## RhCu$_{2}$Al$_{7}$ (P4/mnc)
DFT (r2SCAN) results
absorptive part ε$_{2}$ of the interband dielectric function averaged from 800 to 2500 nm: 46

## CuBSe$_{1.781}$S$_{0.219}$ (I$\bar{4}$2d), randomly mixed alloy
DFT (r2SCAN) results
volume per atom: 16.6 Å³ per atom

## Ca$_{2}$ScAg$_{3}$ (P4/mmm)
DFT (LDA) results
D(E) averaged from about 0.4 eV below to about 0.4 eV above E$_{F}$: 0.753 states/eV per atom

## α-hafnium, (21$\bar{3}$0) facet
DFT (r2SCAN) results
work function: 3.39 eV
measured: Hf (P63/mmc): work function 3.9 eV (commercially pure, 0.2-3% Zr)

## Li$_{6}$FeH$_{8}$ (Fm$\bar{3}$m)
r2SCAN shifted to the HSE06 gap results
n$_{∞}$: 1.82
electronic dielectric constant: 3.31
refractive index n (λ = 589 nm): 1.86
Abbe number (ν$_{d}$): 27
energy at which direct absorption first reaches 1 per micrometre: 3.54 eV
theoretical E$_{onset}$ − E$_{g}$: 0.43 eV

## manganese(III) metaphosphate (P2$_{1}$2$_{1}$2$_{1}$)
hybrid DFT (HSE06) results
largest magnitude of the magnetisation integrated over one Mn-centred atomic sphere: 3.34 μ_B

## Tl$_{4}$HgCl$_{6}$ (P4/mnc)
r2SCAN+rVV10 results
Cl 3p-band center vs. VBM (occupied states): -2.03 eV

## Na$_{2}$HgMnBr$_{6}$ (R3)
r2SCAN+U+rVV10 results
average QTAIM atomic volume of Na: 9.5 Å3
average QTAIM atomic volume of Hg: 21.6 Å3
average QTAIM atomic volume of Mn: 12.5 Å3
average QTAIM atomic volume of Br: 37.2 Å3

## LaCu$_{4}$Al$_{2}$ (I4/mmm)
DFT (r2SCAN) results
absorption cross section per unit volume of a small sphere in water from 400 to 700 nm: 13 μm²/μm³
absorption cross section per unit volume of a small sphere in water from 700 to 1350 nm: 5.3 μm²/μm³

## manganese orthosilicate (I$\bar{4}$2d), (1 1 1) facet
DFT (r2SCAN) results
surface energy per unit area: 1.23 J/m²

## MgHgZn$_{2}$S$_{4}$ (I$\bar{4}$2m), point defect N$_\text{S}$, optimal growth conditions for forming the defect
r2SCAN with HSE06 band edges results
remark: further charges may be stable
formation energy ΔE$_{f}$ with the Fermi level at the center of the bandgap: 3.46 eV

## Rb$_{3}$PaSe$_{8}$ (I$\bar{4}$2m)
r2SCAN+rVV10 results
m$_{n}$* parallel to the (001) plane: 8.1 m_0
electron m* (∥ c): 8.1 m_0